First-principles data

| Compound | Symmetry | Case | Method | Remark | Mean electron effective mass [electron masses] |
|---|---|---|---|---|---|
| arsenic(III) oxide (As2O3) | R3m | ε_[1-100] = -2%, uniaxial | rVV10 | doubtful: it relaxed to a cell whose proportions differ from the given one's by over 8% | 0.43 |
| SrLa7Cu3ZnO16 | P1 | - | DFT-r2SCAN | - | 1.10 |